Simulation summary

PBEsol+DMFT run on V4N3 (space group I4/mmm), (100) surface, 4.0 Å film finished: electronic heat capacity coefficient γ = 11.389 mJ/(mol K²)
PBEsol+DMFT run on CoAu2CuSn2 (space group Immm), -0.75% uniaxial strain along [100] (remark: not the ground state) finished: electronic heat capacity coefficient γ = 16.470 mJ/(mol K²)
r²SCAN run on monoclinic AgN₂O₆Rb (space group #14) finished: isochoric heat capacity (50 K) = 72 J/(mol K), isochoric heat capacity (100 K) = 118 J/(mol K), isochoric heat capacity (200 K) = 147 J/(mol K), isochoric heat capacity (298 K) = 168 J/(mol K), isochoric heat capacity (600 K) = 211 J/(mol K), isochoric heat capacity (1000 K) = 232 J/(mol K)
r²SCAN run on tetragonal Ba₂In₃Pd₄Sn (space group #115) finished: energy above hull = 23 meV/atom, cohesive energy = 3.79 eV/atom, states at Fermi level = 0.51 per eV per atom, unenhanced Sommerfeld coefficient = 12.0 mJ/(mol K²), density = 7.83 g/cm³, formation energy with spin-orbit coupling = -0.692 eV/atom